Ca₂SnGeTe₄ [P2/m, monoclinic], neutral vacant calcium site (site 2 of 2), 32-atom cell by r2SCAN+rVV10 -> computed widest gap near the Fermi level 1.268 eV, computed gap between filled and empty levels 0.000 eV
BaGeTeO₆ [P312, trigonal], vacant oxygen site, in the growth that favours it most by r2SCAN with HSE06 band edges (remark: further charges may be stable) -> formation energy with Fermi level in mid gap 1.51 eV
KUS3 [P63/mmc] by r²SCAN -> largest atomic moment 1.19 μB, magnetisation 0.00 T, lead of parallel spins over the best other order -20 meV per magnetic atom
Ti₂Ta₃B₆ [Cmmm, orthorhombic] by r²SCAN -> interband ε2 (0.5 eV) 51, interband ε2 (0.75 eV) 45, interband ε2 (1 eV) 36, interband ε2 (1.25 eV) 30, interband ε2 (1.5 eV) 27, interband ε2 (2 eV) 18
C10H6N2O4S2 [P21/c] by r2SCAN+rVV10 -> nearest neighbours (C–H) 1.09 Å, nearest neighbours (C–O) 1.21 Å, nearest neighbours (C–C) 1.34 Å, nearest neighbours (C–N) 1.38 Å, nearest neighbours (C–S) 1.74 Å
Ge₀.₀₇Te₀.₀₈S₀.₈₅ glass by r2SCAN+rVV10 (remark: a learned potential made the glass) -> density 2.526 g/cm³, Young's modulus 10.453 GPa, mean coordination 2.163, mean bond length 2.174 Å, formation energy 0.025 eV/atom
I-42d ZnSnP2(110) on P31c Si3N4(10-10) by r2SCAN+rVV10 with HSE06 band edges -> valence offset (film less substrate) 1.95 eV, conduction offset (film less substrate) -2.47 eV
CsRbVF₂Br₄ [I-4m2, tetragonal] by GGA-PBEsol (remark: doubtful) -> electron effective mass 7.73 electron masses